Computed values

- Sc2MnAgC (P4/mmm), +0.75% shear strain between [001] and [110]: GGA-PBEsol R(589 nm) 38.44 %, index of refraction n for 589 nm light 2.360, optical constant k at λ = 589 nm 2.011, index of refraction n for 193 nm light 1.472, optical constant k at λ = 193 nm 1.881
- Sr2YRuO6 (C2/m): GGA-PBEsol R(589 nm) 26.19 %, index of refraction n for 589 nm light 2.929, optical constant k at λ = 589 nm 0.660, index of refraction n for 193 nm light 2.520, optical constant k at λ = 193 nm 0.961
- La2PdAs2 (P63/mmc), at 1 GPa: AM05 R(589 nm) 40.09 %, index of refraction n for 589 nm light 3.550, optical constant k at λ = 589 nm 1.732, index of refraction n for 193 nm light 1.606, optical constant k at λ = 193 nm 2.241
- SnPbSeTe (P4/nmm), -1.5% biaxial strain in the (001) plane: r2SCAN+rVV10 R(589 nm) 55.88 %, index of refraction n for 193 nm light 1.128, optical constant k at λ = 193 nm 1.622